Computed values

| compound | space group | method | result |
|---|---|---|---|
| LiSmO₂ | Pnma, #62 | r2SCAN | volume of the unit cell (Z = 4) 213.8 Å³; volume per atom 13.36 Å³ |
| AgZn2AlO4 | I-42m | HSE06 | unit cell volume 195.7 Å³; number of formula units Z 2 |